Simulation summary

Co5 Mo1(10-10) (space group P-62m), 15.1 Å film / HSEsol / theoretical bandgap energy 0.0 eV
Fe2 O12 P3 V1 (space group C2/c) / HSE06 / theoretical bandgap energy 3.4 eV
Fr2LiGdAt6 (space group Fm-3m) / HSE06 / theoretical bandgap energy 3.4 eV
MgCd2Hg2Te5 (space group C2/m) / r2SCAN / theoretical bandgap energy 0.0 eV
NaSrYH6 (space group P3) / HSE06 / theoretical bandgap energy 4.1 eV
CaCoIn (space group Pnma), at 1.5 GPa / HSE06 / theoretical bandgap energy 0.0 eV
LiMoS2 (space group P-1) / HSE06 / theoretical bandgap energy 1.6 eV
aluminum monosulfide (space group C2/m) / HSE06 / theoretical bandgap energy 2.1 eV
Ca1 Ge4 O12 Y2 (space group Cmme) / HSE06 / theoretical bandgap energy 5.2 eV
Cs1 Cu1 F6 (space group R-3), +1.5% biaxial strain in the (10-10) plane, other dimensions held / HSE06 / theoretical bandgap energy 2.9 eV
Al2AsBi (space group I-42d) / PBEsol / theoretical bandgap energy 0.6 eV
Ga1 N3 O1 Sr4 (space group Pbca) / HSE06 / theoretical bandgap energy 2.3 eV
ZnIn4P4S (space group R3m) / GW (G₀W₀@r2SCAN) / theoretical bandgap energy 1.4 eV
Ba1 O4 Rh2 (space group Pmmn) / HSE06 / theoretical bandgap energy 3.2 eV
BaPdPtAs2 (space group I4/mmm) / HSE06 / theoretical bandgap energy 0.0 eV
Cs1 O3 Sb1 (space group Fd-3m) / HSE06 / theoretical bandgap energy 1.9 eV